Calculated properties

Q: What does diffusion Monte Carlo on cohesion (with LDA's fixed nodes, against r2SCAN) give for Si(CN2)2 (space group Pn-3m)?
A: The correction by diffusion Monte Carlo to the cohesive energy is -0.04 eV per atom.

Task: estimate the PET-OMat-S (machine-learned potential) result for Ga<sub>4</sub>Al<sub>2</sub>N<sub>4</sub>SbP (space group Cm, #8) (+1.5% (100) biaxial strain).
Answer: lowest optical phonon at the zone centre (negative if imaginary) 67.65 cm⁻¹

Q: What does r²SCAN give for a (100)-oriented Sr<sub>3</sub>ZnIn surface (space group P2<sub>1</sub>/m, #11)?
A: The surface energy is 0.5 J/m².

Task: estimate the r2SCAN+U result for V<sub>2</sub>OF<sub>5</sub> (space group Pc, #7).
Answer: energy above hull 6 meV/atom and density 3.54 g/cm³